Computed values

Formula; Space group; Theory; Shear modulus [GPa]; Young's modulus (Y) [GPa]; Poisson's ratio ν; Mass per unit volume [g/cm^3]; Bulk modulus (K) [GPa]; Universal elastic anisotropy index; expt.
NbSnS2; P6_3/mmc; r2SCAN; 32.4; 85.2; 0.31; 5.41; 76.5; 4.2; density 5.51 g/cm³ (X-ray density, X-ray powder diffraction)